First-principles data

* trigonal Al4Be16Rh3Ru (space group P3m1, trigonal): DFT (PBEsol) electrical resistivity of a square nanowire 8 nm wide at 300 K 45.7 μΩ·cm